At the r²SCAN level, TiCo6Al (Fm-3m) shows a volume of the unit cell (Z = 4) of 368.3 Å³. According to rVV10, Ca₄ClF₃At₄ (I4̄2m, tetragonal) has a unit cell volume of 660.6 Å³ and a number of atoms in the cell of 24. At the GGA-PBE level, RuIr₂B₂ (ruthenium iridium boride) (R3m, rhombohedral) shows a unit cell volume (hexagonal axes, Z = 3) of 169.9 Å³. According to r²SCAN, SiB38N37 (P3) has a unit-cell volume of 824.6 Å³, a number of atoms in the cell of 76 and a volume per atom of 10.85 Å³. At the r²SCAN+U+rVV10 level, cobalt bloom (Co₃(AsO₄)₂·8H₂O) shows a unit cell volume (Z = 2) of 608.3 Å³. According to r²SCAN, MnBe3 (P4/mmm) has a volume of the unit cell (4 atoms) of 34.64 Å³. According to HSE, Pd₂MgCu₃ intermetallic (P4/mmm, tetragonal) has a volume of the unit cell (Z = 1) of 84.59 Å³. At the r²SCAN level, AgPaSiO₅ (C2/c, monoclinic) shows a cell volume V of 483.8 Å³ and a number of atoms in the cell of 32. At the DFT-LDA level, LiCuAl₂Te₄ (lithium copper aluminum telluride) (I4̄, tetragonal) shows a unit-cell volume (Z = 2) of 432.4 Å³ and a volume per atom of 27.03 Å³. According to r²SCAN, Ba₃Au₈Zn₃ intermetallic (C2/m, monoclinic) has a unit cell volume (28 atoms) of 652.4 Å³. At the GGA-PBE level, PbZnTe2 (P-4m2) shows a cell volume of 153.8 Å³, a number of atoms in the cell of 4 and a volume per atom of 38.46 Å³. At the GGA-PBE level, rock-salt CaTe (Fm-3m) shows a cell volume of 261.3 Å³, a number of atoms in the cell of 8 and a volume per atom of 32.66 Å³. According to r²SCAN, Al3B2As5 (I-4m2) has a cell volume V (Z = 2) of 379.5 Å³ and a volume per atom of 18.97 Å³. At the r²SCAN+D3(BJ)-ATM level, Li₅VO₅ (lithium vanadium oxide) (C2/m, monoclinic) shows a cell volume of 189.4 Å³, a number of atoms in the cell of 22 and a volume per atom of 8.610 Å³. At the r²SCAN level, Ca₃Ga₂Si₂ (calcium gallium silicide) (Immm, orthorhombic) shows a cell volume V of 329.4 Å³ and a number of atoms in the cell of 14. At the r²SCAN level, BaHAsO₄·H₂O (Pbca, orthorhombic) shows a unit cell volume (80 atoms) of 997.6 Å³.